| crystal | symmetry | system | expt. | theory | remark | ΔH_f [eV per atom] |
|---|---|---|---|---|---|---|
| Li₆Cu₂ZnGe₃ | No. 44 | - | - | r2SCAN+rVV10 | - | -0.3 |
| Y4Co2Pd | Cm | - | - | r2SCAN | - | -0.2 |
| zircon (ZrSiO₄) | - | - | formation enthalpy = -2033.4 kJ/mol (zircon) | r2SCAN | - | -3.4 |
| AgCuCdSiTeSe₃ | No. 1 | - | - | r2SCAN+rVV10 | - | -0.4 |
| Sr2Cu2IrO5 | C2/m | - | - | r2SCAN | - | -1.6 |
| LaY₃Au₂ | No. 26 | - | - | r2SCAN | - | -0.7 |
| Ag(OH)F | No. 19 | - | - | r2SCAN | - | -1.0 |
| Ca₄NiO₆ | No. 167 | - | - | r2SCAN | - | -2.7 |
| PbSn(BO₃)₂ | No. 148 | - | - | HSE06 | - | -2.0 |
| ScMn₂In₄ | No. 139 | - | - | MACE-MPA-0 (machine-learned potential) | - | 0.0 |
| CaPt₄Ge₂ | No. 136 | - | - | MACE-MPA-0 (machine-learned potential) | - | -0.7 |
| Ba3U2O7 | C2 | - | - | r2SCAN+U | - | -3.3 |
| Pm₄NiO₇ | No. 12 | - | - | r2SCAN | - | -3.2 |
| Ca(VₓCr₁₋ₓ)₂O₄ (x = 0.75) | No. 14 | chemically disordered alloy | - | r2SCAN+U | - | -2.8 |
| Co4Ni4N | Pmm2 | 2 + 2 superlattice | - | SOGGA | doubtful: it includes the strain energy of another functional's geometry | 0.0 |
| HfAu₂ | No. 139 | - | - | PBE+D3 | - | -0.6 |
| ordered In₀.₅Al₀.₅Sb₀.₇₅As₀.₂₅ | No. 160 | - | - | MS0 | - | -0.2 |
| Cs₇Au₅O₂ | No. 71 | - | - | r2SCAN | - | -0.7 |
| SrGeS₂ | No. 166 | - | - | PBEsol | - | -1.2 |
| Nb2MoWS6Se2 | P1 | - | - | HSE06+D3(BJ) | doubtful: it includes the strain energy of another functional's geometry | -1.0 |
| ZnSe₁₋ₓSₓ (x = 0.109) | No. 216 | chemically disordered alloy | - | r2SCAN | - | -0.9 |
| R-niobium pentoxide | No. 12 | without spin polarization | Nb2O5 (phase not stated): formation enthalpy = -463.2 kcal/mol, or -2.869 eV/atom (298 K) | r2SCAN+rVV10 | - | -2.9 |
| ScYAuAg | F-43m | - | - | HSE06 | doubtful: it includes the strain energy of another functional's geometry | -0.6 |
| Tl6OsF12 | P-1 | - | - | r2SCAN | - | -1.9 |
| Ni5Pt4 | I4/mmm | - | - | r2SCAN | - | -0.1 |
| LaCuON | No. 129 | - | - | r2SCAN | - | -1.4 |
| Rb₂CuCl₄ (rubidium tetrachlorocuprate) | No. 64 | - | - | BEEF-vdW | - | -1.5 |
| Fe₃Co₃Al₄Si₂ | No. 44 | - | - | PBEsol | - | -0.6 |
| Fe4C2AsSe | P-6m2 | - | - | HSE06 | doubtful: it relaxed to a cell whose proportions differ from the given one's by over 8% | 0.5 |
| Sc₂ZrRu₃ | No. 164 | - | - | r2SCAN | - | -0.7 |
| Lu₃PSe₂ | No. 164 | - | - | r2SCAN | - | -1.9 |
| YRh₂Al₂ | No. 129 | - | - | r2SCAN | - | -1.0 |